Calculations on GaAlLu2Zn2Se2Te6 in #1 with SevenNet-l3i5 (machine-learned potential) yield a unit cell volume (14 atoms) of 463.4 Å³.
With DFT (r2SCAN), we obtain for Ni3Si4 in #166 a cell volume V (hexagonal axes) of 268.0 Å³ and a number of formula units Z of 3.
With SevenNet-0 (machine-learned potential), we obtain for Pd3Pt4Si in #139 a conventional cell volume (Z = 2) of 241.9 Å³.
With PBE+D3(BJ), we obtain for Al3B5N8 in #6 a cell volume V (Z = 1) of 161.1 Å³ and a volume per atom of 10.07 Å³.
Calculations on NbInBa4O8 in #12 with MACE-MPA-0 (machine-learned potential) yield a cell volume of 483.9 Å³, a number of formula units Z of 2 and a volume per atom of 17.28 Å³.
Calculations on NdNiGe2 in Cmcm with DFT (r2SCAN) yield a volume of the conventional unit cell (16 atoms) of 296.6 Å³ and a volume per atom of 18.54 Å³.
Calculations on PaYLi2Se4 in #10 with DFT (r2SCAN) yield a volume of the unit cell of 187.6 Å³, a number of atoms in the cell of 8 and a volume per atom of 23.45 Å³.
Calculations on V3Ga2S6 in #164 with DFT (r2SCAN) yield a unit cell volume of 210.0 Å³ and a number of atoms in the cell of 11.